DFT results

| crystal | space group | theory | remark | energy of mixing ΔE$_{mix}$ (reference states: Cd$_5$S$_2$Se$_3$ and Hg$_5$S$_2$Se$_3$, both in space group Cm) [meV/atom] |
|---|---|---|---|---|
| Cd2Hg3S2Se3 | Cm | BLYP+D3 | doubtful: it includes the strain energy of another functional's geometry | -3.015 |